Zr₂Si₂SbSe (space group No. 129) was studied in r2SCAN meta-GGA, where its net magnetic moment per formula unit equals 0.00 μB.

Fe2PtPd (space group I4/mmm) was studied in DFT-LDA (remark: another spin order may be lower), where its net magnetic moment per formula unit equals 6.37 μB.